compound & functional & volume of the unit cell [Å³] & number of formula units Z \\
\hline
rutile OsO$_2$ & DFT (r2SCAN) & 63.72 & 2 \\